First-principles data

DFT (r2SCAN) run on K2TcO2F4 (C2/m) finished: abs(C_Q) for Tc = 114 MHz, highest-frequency Tc NQR line = 19.0 MHz, V_zz at the O nucleus = -7.47 ×10²¹ V/m², quadrupole asymmetry parameter for oxygen = 0.01, abs(C_Q) for O = 4.62 MHz, highest-frequency O NQR line = 1.39 MHz
a learned potential run on Si0.49Ta0.33Sc0.18O2.08 glass finished: density ρ = 4.152 g/cm3, atom density = 66.999 atoms/nm³, mean cation coordination number = 4.717